DFT results

* Al₃As₂Ga₂Sb₃ in Cm: PET-OMAD-S (machine-learned potential) conventional cell volume (20 atoms) 526.9 Å³
* delta-tantalum nitride in Fm3̄m: PET-OMat (a learned potential that was trained on PBE), at its own relaxed structure and not DFT's conventional cell volume (Z = 4) 86.24 Å³
* Ga₄HfMoV in I4̄m2: r2SCAN+SOC conventional cell volume 217.0 Å³, number of formula units Z 2
* KNaSe in P4/nmm: r2SCAN meta-GGA conventional cell volume 188.5 Å³, number of atoms in the cell 6
* GeO₈Ti₃ in C222: r2SCAN meta-GGA conventional cell volume 268.8 Å³, number of atoms in the cell 24, volume per atom 11.20 Å³
* C₉H₆BrClO in P2₁/c: r2SCAN+rVV10 conventional cell volume 835.9 Å³, number of atoms in the cell 72
* Co2Ga in P63/mmc: DFT (PBE) conventional cell volume 71.04 Å³, number of formula units Z 2
* double perovskite O₆ScSr₂Ta in P2₁/c: HSE06 hybrid DFT conventional cell volume (Z = 2) 261.0 Å³
* TaO(PO4) in Cc: r2SCAN meta-GGA conventional cell volume 355.9 Å³, number of formula units Z 4
* AlAsBSb in R3m: PBE+D3 conventional cell volume (hexagonal axes, Z = 3) 251.7 Å³
* Co2Pt7 in Fmmm: MACE-MPA-0 (machine-learned potential) conventional cell volume 532.6 Å³, number of formula units Z 4, volume per atom 14.79 Å³
* Nb6PdPt in Pm-3: OFR2 conventional cell volume 135.8 Å³, number of atoms in the cell 8
* B₃Nb₂ in Cmcm: DFT (PBEsol) conventional cell volume 198.4 Å³, number of atoms in the cell 20
* AlInPSb in P222₁: r2SCAN meta-GGA conventional cell volume (8 atoms) 218.1 Å³
* Ag₂AuSn in P3m1: DFT-LDA conventional cell volume (4 atoms) 73.74 Å³
* Pt₂S₃Se₃Zr in P3m1: r2SCAN+D3(BJ) conventional cell volume 191.9 Å³, number of formula units Z 1